At the DFT (r2SCAN) level, Y2NiCu3 in Pmm2 shows a N(EF) of 0.65 per eV per atom. At the r2SCAN with HSE06 band edges level, the point defect Pd_Ba in BaPdTeO6 in P312 (remark: further charges may be stable) shows a zero-phonon line for hole capture in charge state -1 of 2.38 eV, a relaxation energy for hole capture in charge state -1 of 0.97 eV, a peak photon energy emitted if hole capture by the -1 charge state is radiative of 1.41 eV and an emission linewidth at 300 K for hole capture by the -1 charge state of 0.54 eV. At the DFT (r2SCAN) level, a chemically disordered alloy of Cu0.25Ag0.75AlSe2 in I-42d shows a formation energy from the elements of -0.7 eV per atom. According to r2SCAN+rVV10, V2Se3S in P-6m2 has a bulk elastic modulus of 44 GPa. At the r2SCAN and r2SCAN+rVV10 level, CuAlCOCl4 in P-1 shows an electronic dielectric constant of 2.71, an ionic dielectric constant of 1.47, an index of refraction of 1.65, a linear birefringence of 0.054, a below-gap reflectance of 0.060 and an electronic polarizability of 15.7 Å³ per formula unit. At the r2SCAN+rVV10 level, CsCuHgS2 in P2/c shows a cesium electric field gradient (Vzz) of 6.03 ×10²¹ V/m², a cesium electric field gradient (EFG) asymmetry parameter of 0.29, a magnitude of the Cs quadrupole coupling constant of 0.500 MHz, a highest pure quadrupole resonance frequency of cesium of 0.106 MHz, a copper electric field gradient (Vzz) of -10.8 ×10²¹ V/m² and a copper electric field gradient (EFG) asymmetry parameter of 0.31. At the DFT (r2SCAN) level, ZnGa3ON3 in P1 shows a conduction-band effective mass at 20° from the c axis of 0.19 mₑ, an electron effective mass at 10° from the normal to the ac plane of 0.20 mₑ and an electron effective mass along a direction 22° from [100] of 0.20 mₑ. At the r2SCAN+SOC level, Ba2SrCu3O6 in C2/m (+2.4% biaxial (100) strain at constant perpendicular cell length) (remark: doubtful: the average over energy may be far from the value at the Fermi level itself, and can even change the other way) shows a density of electronic states g(E) within roughly 0.4 eV on either side of the Fermi level of 0.225 states/eV per atom. At the r2SCAN + SOC level, MgNiRh14 in P4/mmm shows a Ni orbital magnetic moment (spin quantization axis along c) of 0.069 Bohr magnetons and a μ_orb of Ni (spins ∥ a) of 0.055 Bohr magnetons. According to DFT (r2SCAN), La2ScPt3Al4 in P-4m2 has a spectral extent of optical hyperbolicity of 0.00 eV and an average interband ε₂ between 800 and 2500 nm of 37. At the DFT (r2SCAN) level, LiLa2VO6 in P-1 shows a cv at 298 K of 0.445 J/(g K). At the r2SCAN with HSE06 band edges level, the point defect Zn_i in Cd3ZnO4 in Pmn21 (in the growth environment that most promotes this defect) (remark: further charges may be stable) shows a formation energy E_f of the defect with charge +2 for a Fermi level at the top of the valence band of -2.10 eV and a formation energy E_f of the defect with charge +1 for a Fermi level at the top of the valence band of -0.85 eV. At the hybrid DFT (HSE06) level, Lu6In2O in Fm-3m shows a calculated band gap of 0.0 eV. At the hybrid DFT (HSE06) level, cristobalite-type boron arsenate shows a formation energy from the elements of -1.8 eV per atom. According to r2SCAN+rVV10 and r2SCAN, GaSbS3 in Pnma has an αe of 1.80, a polaronic binding energy of a conduction electron of 43 meV, a conduction-band polaron mass of 0.94 mₑ, a Fröhlich coupling constant α for holes of 2.78, a polaron binding energy Ep (holes) of 64 meV and a mean longitudinal optical phonon energy of 24 meV. According to r2SCAN+rVV10 with HSE06 band edges, the point defect O_i in Ge3Sb2O9 in P63/m (remark: further charges may be stable) has a ZPL position for electron capture by a center of charge -1 of 2.65 eV, a structural relaxation energy after a defect of charge -1 captures an electron of 1.70 eV, an average phonon energy ⟨ħω⟩ for electron trapping at a defect of charge -1 of 58 meV, a classical barrier for electron capture by multiphonon emission at a center of charge -1 of 0.13 eV, a luminescence peak if a centre of charge -1 captures an electron radiatively of 0.95 eV and a photoluminescence linewidth at 300 K for recombination of a conduction-band electron with the defect in charge state -1 of 0.82 eV. At the r2SCAN with HSE06 band edges level, the point defect Ga_Sn in pyrite-type tin dioxide shows a number of unpaired electrons in the +2 charge state of 1, a number of unpaired electrons in the +1 charge state of 0.00, a number of unpaired electrons in the 0 charge state of 1 and a number of unpaired electrons in the -1 charge state of 0.00. At the r2SCAN+rVV10 level, Rb3KCu2P2 in Pm shows an effective mass of holes at 9° to the bc-plane normal of 2.7 mₑ, a mh* (∥ b) of 3.1 mₑ and a valence-band hole effective mass at an angle of 9° to c of 4.5 mₑ. At the DFT (r2SCAN) level, the (110) surface of tetragonal BaTiO3 in P4mm shows a surface formation energy of 1.1 J m-2. At the CHGNet 0.3.0 (machine-learned potential) level, the (001) surface of NiPt in I41/amd (3.8 Å film) shows a surface formation energy of 1.6 J m-2. According to DFT-PBEsol, Ba2LaNbO6 in C2/m (+1% uniaxial strain parallel to [100]) has a lowest zone-centre optic mode frequency (negative when imaginary) of 59.59 cm-1. According to r2SCAN+rVV10, GeOSe in P21/c has a mean on-site interatomic force constant (IFC) for Ge of 390 N/m, a mean on-site interatomic force constant (IFC) for O of 269 N/m and a mean on-site interatomic force constant (IFC) for Se of 141 N/m. According to DFT (r2SCAN), La2Ni7Al3 in P2/m has a Fermi-level DOS projected onto La 5d orbitals (per eV per La atom) of 0.67, a Fermi-level DOS projected onto La 4f orbitals (per eV per La atom) of 0.065, a Fermi-level DOS projected onto Ni 3d orbitals (per eV per Ni atom) of 0.57 and a Fermi-level DOS projected onto Al 3p orbitals (per eV per Al atom) of 0.43. According to DFT (r2SCAN), Ba2CdB6O12 in R-3 (absolute temperature 300 K) has an isochoric heat capacity per unit volume of 2.06 MJ/(m³ K).